First-principles data

Li6SbAs [P-6m2] by HSE → magnetic moment per formula unit 0.00 μB
monoclinic Cu2MnSiS3Te [Cm] by HSE (remark: not the ground state) → net moment per formula unit 5.00 μB
rhombohedral Hf2Ti3Sn4N3 [R3m] by r²SCAN → magnetic moment 0.00 μB/formula unit
Cu2MnTe4 [Imma] by r²SCAN → magnetic moment per formula unit 3.28 μB
tetragonal Ir2Al3 [I4/mmm] by vdW-DF-cx → net moment 0.00 μB/formula unit
monoclinic Mg5ZnO6 [C2/m] by r²SCAN → net moment per formula unit 0.00 μB
trigonal LuAgCd3Te5 [P3m1] by r2SCAN+rVV10 → net moment m per formula unit 0.00 Bohr magnetons
trigonal YCu2Si [P3m1] by r²SCAN → net moment m per formula unit 0.00 Bohr magnetons
monoclinic Ni2Pt [C2/m] by r²SCAN → net moment m per formula unit 1.97 Bohr magnetons
tetragonal Hf5Co4Ge [P4/mmm] by DFT-LDA (remark: doubtful) → magnetic moment 0.00 μB/formula unit
tetragonal CdSn3Cu2O6 [P4mm] by rev-vdW-DF2 → magnetic moment per formula unit 0.20 μB
LaRh2Ga2 [P4/nmm] by r²SCAN → net magnetic moment 0.00 μB per formula unit
monoclinic CeIr3B [Cm] by r²SCAN (remark: the magnetic order is undecided) → magnetic moment per formula unit 0.35 μB
CuInCr4S8 [F-43m] by rSCAN (remark: other calculations of this phase find no net moment) → net moment m per formula unit 12.00 Bohr magnetons
tetragonal Mo2BH [I4/mcm] by r²SCAN → net moment per formula unit 0.00 μB
monoclinic HgFeO3 [P21/m] by r2SCAN+U+rVV10 → total magnetic moment per formula unit 0.00 μB
hexagonal Mn4CrGaO7 [P63/mmc] by PBE+U → magnetic moment 0.00 μB/formula unit
hexagonal AcHgTl [P63mc] by r2SCAN+rVV10 → net moment m per formula unit 0.00 Bohr magnetons
hexagonal Fe7Co [P-6m2] by GGA-PBEsol (remark: another spin order may be lower) → total magnetic moment 0.98 μB per formula unit
cubic YCrNi4 [F-43m] by DFT-LDA (remark: another spin order may be lower) → magnetic moment 4.91 μB per formula unit
WMn2Ga [Fm-3m] by r²SCAN → net magnetic moment 5.28 μB per formula unit
cubic LiTi2S4 [Fd-3m] by GGA-PBE → magnetic moment 0.66 μB per formula unit
monoclinic CdBeTe2 [Cc] by r2SCAN+rVV10 → magnetic moment 0.00 μB/formula unit
monoclinic IrPd6Pt9P2 [Cm] by r²SCAN → magnetic moment per formula unit 0.00 μB
orthorhombic Cs2MnTe2 [Ibam] by r2SCAN+rVV10 → total spin moment 0.00 μB/formula unit
trigonal Ti2VS2Se4 [P3m1] by DFT-LDA → magnetic moment 0.40 μB per formula unit
Na3ScBr6 [P-31c] by r²SCAN → magnetic moment 0.00 μB per formula unit
cubic Cs2RbYH6 [Fm-3m] by r²SCAN → magnetic moment per formula unit 0.00 μB
LaB3O6 [P21] by HSE → magnetic moment 0.00 μB/formula unit
orthorhombic Ru5Ir3Ag2 [Cmmm] by r²SCAN (remark: another spin order may be lower) → net magnetic moment 4.85 μB/formula unit
Cs4KLiFe2F12 [R-3m] by r2SCAN+U (remark: the magnetic order is undecided) → magnetic moment per formula unit 0.00 μB
cubic manganese dioxide [Pa-3] by r2SCAN+U → total spin moment 0.00 μB per formula unit